First-principles data

crystal, symmetry, theory, remark, result
OsV, "Pm-3m, No. 221", DFT (r2SCAN), -, unit cell volume (Z = 1) 27.26 Å³; volume per atom 13.63 Å³
AgSiSr, "I-4m2, No. 119", hybrid DFT (HSE06), -, volume of the unit cell 306.0 Å³; number of atoms in the cell 12
Au4MgY, "F-43m, No. 216", hybrid DFT (HSE06), -, volume of the conventional unit cell (24 atoms) 482.1 Å³; volume per atom 20.09 Å³
CoTi3, "Cmcm, No. 63", DFT (r2SCAN), -, cell volume 245.6 Å³; number of atoms in the cell 16
AsP, P21, PET-MAD-S 1.6+D3(BJ) (machine-learned potential), doubtful: it relaxed to a cell whose proportions differ from the given one's by over 8%, unit cell volume 86.60 Å³; number of atoms in the cell 4; volume per atom 21.65 Å³
MnSb2O6, P-31m, r2SCAN+U, -, unit cell volume 109.9 Å³; number of formula units Z 1
CdSSe2Zn2, "Cm, No. 8", DFT (r2SCAN), -, cell volume V 281.2 Å³; number of formula units Z 2
Mg6SnO8, Fm-3m, PET-OMAD-S (machine-learned potential), -, unit cell volume 626.4 Å³; number of atoms in the cell 60
NaLiAg2Sr2S4, Cm, BEEF-vdW, -, conventional cell volume (20 atoms) 464.0 Å³
Si4Sn, "R-3m, No. 166", DFT-PBEsol, -, volume of the unit cell (hexagonal axes) 678.8 Å³; number of formula units Z 6
NiO3Si, "C2/c, No. 15", rigid-ion Morse (force field), -, unit cell volume (40 atoms) 438.2 Å³
Al3Fe2, "I4/mmm, No. 139", rMS-RPBEl, -, volume of the conventional unit cell (Z = 2) 123.6 Å³
Ba2O5Sc2, "Pbam, No. 55", hybrid DFT (HSE06), -, volume of the unit cell (18 atoms) 280.4 Å³; volume per atom 15.58 Å³
HfO2, "P4_2/nmc, No. 137", DFT-PBEsol, -, volume of the conventional unit cell (6 atoms) 65.54 Å³; volume per atom 10.92 Å³
La2Re2O7, Fd-3m, DFT (r2SCAN), -, unit cell volume 1184 Å³; number of atoms in the cell 88; volume per atom 13.46 Å³
Ba5Bi2OTe, "P4/mmm, No. 123", SevenNet-0+D3(BJ) (machine-learned potential), -, volume of the conventional unit cell 349.5 Å³; number of formula units Z 1; volume per atom 38.83 Å³